Formula & Space group & Theory & Remark & Magnetic moment [μB per formula unit] \\
\hline
VHf2Se4Te2 & P3m1 & r2SCAN+D3(BJ) & another spin order may be lower & 1.21 \\
Zn3Al2Te6 & C2 & HSEsol & - & 0.00 \\